Simulation summary

Sr6YGaB6O18 [R-3] by r2SCAN → highest polar longitudinal frequency 1348 cm-1
CaCrF6 [R-3] by PBEsol+U → highest polar longitudinal frequency 693 cm-1
Ag3InF8 [P1] by PBEsol+U → highest polar longitudinal frequency 495 cm-1
Sn2In2CuAgS8 [Imm2] by r2SCAN → highest polar longitudinal frequency 372 cm-1
LiMgAsO4 [Pnma] by r2SCAN → highest polar longitudinal frequency 922 cm-1
MnRbAs [P4/nmm] by r2SCAN+rVV10 and HSE06 → highest polar longitudinal frequency 231 cm-1
Ge2B2O5 [P1] by r2SCAN → highest polar longitudinal frequency 1418 cm-1
HfSc2CaO6 [R3] by r2SCAN → highest polar longitudinal frequency 705 cm-1
YP3O9 [Cc] by r2SCAN → highest polar longitudinal frequency 1327 cm-1
Ti3La2O9 [P-1] by r2SCAN → highest polar longitudinal frequency 871 cm-1
LaPS [Pnma] by r2SCAN → highest polar longitudinal frequency 385 cm-1
ZnAlF5·2H2O [Imma] by r2SCAN → highest polar longitudinal frequency 3672 cm-1
CaB12H12 [C2/c] by r2SCAN → highest polar longitudinal frequency 2650 cm-1
ordered Ba2Ge0.5Si0.5S4 [Pmc21] by r2SCAN and r2SCAN+rVV10 → highest polar longitudinal frequency 554 cm-1
Au2SrF8 [I422] by r2SCAN → highest polar longitudinal frequency 633 cm-1
In2Ag2SiS6 [Cc] by r2SCAN → highest polar longitudinal frequency 562 cm-1
Ca2AgGaF8 [Cmmm] by r2SCAN → highest polar longitudinal frequency 573 cm-1
YGd7O12 [I212121] by r2SCAN and HSE06 → highest polar longitudinal frequency 601 cm-1
As2TeSe2 [R3m] by r2SCAN and r2SCAN+rVV10 → highest polar longitudinal frequency 236 cm-1
MgCoCr4O8 [I-4m2] by r2SCAN+U and HSE06 → highest polar longitudinal frequency 729 cm-1
Al4BaS7 [Pmn21] by r2SCAN → highest polar longitudinal frequency 554 cm-1
In2Zn5Ba3O11 [F-43m] by r2SCAN → highest polar longitudinal frequency 596 cm-1
Be2Cr [P63/mmc] by r2SCAN and HSE06 → highest polar longitudinal frequency 698 cm-1
AlZnON [Pca21] by r2SCAN → highest polar longitudinal frequency 936 cm-1
SnZnF6 [R-3] by r2SCAN → highest polar longitudinal frequency 637 cm-1
AgPO4 [C2/c] by r2SCAN → highest polar longitudinal frequency 1095 cm-1
γ-TaON by r2SCAN → highest polar longitudinal frequency 1038 cm-1
BiSb3Te6 [R-3m] by r2SCAN and r2SCAN+rVV10 → highest polar longitudinal frequency 160 cm-1